CsAuPbTe2 (Cmme) was studied in optB88-vdW, where its conventional cell volume equals 819.5 Å³ and its number of atoms in the cell equals 20.
Within SevenNet-l3i5 (machine-learned potential), rhombohedral Hf₄TiCN₄ (R3m) is found to have a unit-cell volume (hexagonal axes, 30 atoms) of 343.5 Å³.
Within PBE+D3, InGaAl2PAs3 (Amm2) is found to have a volume of the conventional unit cell of 387.7 Å³, a number of formula units Z of 2 and a volume per atom of 24.23 Å³.
Within r2SCAN meta-GGA, HfZr3Ir2 (Pmc21) is found to have a unit cell volume of 244.6 Å³, a number of formula units Z of 2 and a volume per atom of 20.38 Å³.
monoclinic Sn₅Se₇ (P2₁/m) was studied in r2SCAN meta-GGA, where its unit cell volume equals 783.4 Å³ and its number of atoms in the cell equals 24.
monoclinic ZrSeTe (Pm) was studied in PBE+D3(BJ), where its unit-cell volume equals 324.7 Å³ and its number of atoms in the cell equals 12.
Within r²SCAN+rVV10, K4BeP2 (R-3m) is found to have a unit cell volume (hexagonal axes) of 663.2 Å³ and a number of atoms in the cell of 21.
Within DFT (PBEsol), orthorhombic Y₄Al₅Zn (Amm2) is found to have a unit cell volume (Z = 2) of 431.5 Å³.
Within r2SCAN meta-GGA, tetragonal W₂MoC₃Si₃ (I4mm) is found to have a conventional cell volume (18 atoms) of 206.7 Å³ and a volume per atom of 11.48 Å³.
Within r2SCAN meta-GGA, trigonal MgHgZn₂S₄ (P3m1) is found to have a cell volume V of 174.8 Å³ and a number of atoms in the cell of 8.
Within r2SCAN meta-GGA, orthorhombic HfZrMnFeSi₂ (Pmc2₁) is found to have a unit-cell volume (12 atoms) of 185.5 Å³.
Within DFT (PBE), cubic LiInIr₄O₈ (F-43m) is found to have a conventional cell volume (56 atoms) of 700.7 Å³.
HgSnN2 (I-42d) was studied in PBEsol+SOC, where its unit cell volume (16 atoms) equals 253.5 Å³.
Within DFT (PBE), SnSi3O8 (Immm) is found to have a volume of the unit cell (24 atoms) of 220.0 Å³ and a volume per atom of 9.167 Å³.
orthorhombic Zn₂Al₂O₅ (Ima2) was studied in MS1, where its unit-cell volume equals 358.0 Å³, its number of atoms in the cell equals 36 and its volume per atom equals 9.944 Å³.
Re (Fm-3m) was studied in LAK, where its unit cell volume (4 atoms) equals 60.09 Å³ and its volume per atom equals 15.02 Å³.
Within mBEEF, tetragonal Hf₂Mo (P4/mmm) is found to have a volume of the conventional unit cell (Z = 2) of 113.2 Å³.
Within PET-OMat-S (machine-learned potential), hexagonal Ni₂Cu₂CdGe (P-6m2) is found to have a unit cell volume of 80.49 Å³ and a number of formula units Z of 1.
Within r²SCAN+rVV10, rhombohedral Co₃Hf₃SbTe₃ (R3m) is found to have a cell volume V (hexagonal axes, 30 atoms) of 632.7 Å³.
Within r2SCAN meta-GGA, tetragonal Cs₂AgCuCl₆ (I4/mmm) is found to have a unit cell volume of 546.1 Å³, a number of formula units Z of 2 and a volume per atom of 27.30 Å³.
Within r2SCAN meta-GGA, Ti3ZnGa3Ge2 (P-62m) is found to have a cell volume of 139.9 Å³, a number of atoms in the cell of 9 and a volume per atom of 15.55 Å³.
monoclinic Cu₂SbTe₃ (Cc) was studied in DFT (PBEsol), where its unit cell volume (Z = 4) equals 657.4 Å³ and its volume per atom equals 27.39 Å³.
Ni9ZnAs2 (P4/mmm) was studied in r2SCAN meta-GGA, where its unit cell volume equals 133.0 Å³ and its number of atoms in the cell equals 12.
Within r²SCAN+rVV10, monoclinic NaYCl₄ (P2/c) is found to have a unit cell volume (12 atoms) of 319.8 Å³ and a volume per atom of 26.65 Å³.